First-principles data

thenardite-type Cd2SiO4 by r²SCAN => Cv(50 K) 28.7 J/(mol K), Cv(100 K) 63.7 J/(mol K), Cv(200 K) 105.7 J/(mol K), Cv(298 K) 129.5 J/(mol K), Cv(600 K) 158.9 J/(mol K), Cv(1000 K) 168.0 J/(mol K)